Calculated properties

With SevenNet-l3i5 (machine-learned potential), we obtain for orthorhombic BaSrIrO4 (space group Cmcm) a volume of the conventional unit cell of 423.7 Å³, a number of atoms in the cell of 28 and a volume per atom of 15.13 Å³. Calculations on monoclinic BaPbHgO2Cl2 (space group Cm) with DFT-HSE06 yield a unit cell volume of 335.7 Å³, a number of formula units Z of 2 and a volume per atom of 23.98 Å³. Calculations on orthorhombic Ca2InPN4 (space group Pmn21) with DFT-r2SCAN yield a unit cell volume of 228.9 Å³ and a number of atoms in the cell of 16. Calculations on tetragonal CdSn4Te5 (space group I4/mmm) with DFT-r2SCAN yield a unit cell volume (Z = 2) of 628.6 Å³. Calculations on cubic AgInC4N4 (space group P-43m) with vdW-DF3-opt2 yield a unit cell volume of 259.2 Å³, a number of atoms in the cell of 10 and a volume per atom of 25.92 Å³. Calculations on La5PAs4 (space group Immm) with DFT-PBEsol yield a conventional cell volume (20 atoms) of 562.9 Å³ and a volume per atom of 28.15 Å³. Calculations on hexagonal BaRh2Sn (space group P63/mmc) with DFT-r2SCAN yield a volume of the conventional unit cell of 202.4 Å³ and a number of atoms in the cell of 8. With DFT-r2SCAN, we obtain for MgScInAl (space group Pmmm) a cell volume V (Z = 1) of 80.69 Å³.